DFT results

Formula & Space group & Functional & Result \\
\hline
Ba2AgGa3Ge4 & P-4m2 & r2SCAN & barium 5d density of states at the Fermi energy per eV per barium atom 0.22; silver 4d density of states at the Fermi energy per eV per silver atom 0.061; gallium 4s density of states at the Fermi energy per eV per gallium atom 0.10; gallium 4p density of states at the Fermi energy per eV per gallium atom 0.21; germanium 4s density of states at the Fermi energy per eV per germanium atom 0.064; germanium 4p density of states at the Fermi energy per eV per germanium atom 0.38 \\
YbPd2Sn & Fm-3m & r2SCAN & ΔH$_f$ -0.80 eV atom⁻¹ \\